formula & system & theory & remark & formation energy at the VBM for charge state +3 [eV] & formation energy at the VBM for charge state +2 [eV] & formation energy at the VBM for charge state +1 [eV] \\
\hline
antiperovskite Na$_3$OCl & substitutional Ce impurity at the Na site, in the growth that favours it most & r²SCAN with HSE06 band edges & further charges may be stable & -3.56 & -2.69 & 0.71 \\